Calculated properties

| compound | symmetry | system | theory | theoretical energy band gap [eV] |
|---|---|---|---|---|
| Rb2TeBr2Cl2I2 | C2/m | -4.5% uniaxial strain along [010] | evGW0@r2SCAN | 3.5 |
| Ca2MgMoO6 | P21/c | - | r2SCAN meta-GGA | 2.9 |
| BaYbCdSb2 | Cmc21 | - | HSE06 hybrid DFT | 0.4 |
| C38H22 | P21/c | at 2 GPa | r2SCAN+D4 | 1.3 |